Calculated properties

- CHf₂N (C2/m): DFT-PBEsol cell volume (16 atoms) 188.5 Å³
- Ca2MnMoO6 (R3): DFT-r2SCAN cell volume (hexagonal axes, 30 atoms) 360.3 Å³